## dibarium nitride (Ba2N) in No. 187
rev-vdW-DF2 results
volume of the conventional unit cell (Z = 5): 504.9 Å³

## CdBe4S3Se2 in R3m
PBEsol results
volume of the conventional unit cell (hexagonal axes): 513.5 Å³
number of formula units Z: 3

## gray tin (tin)
PET-OMAD-S (machine-learned potential) results
volume of the conventional unit cell (8 atoms): 278.3 Å³
volume per atom: 34.79 Å³

## hcp manganese
MACE-MPA-0 (machine-learned potential) results
volume of the conventional unit cell: 21.99 Å³
number of atoms in the cell: 2
volume per atom: 11.00 Å³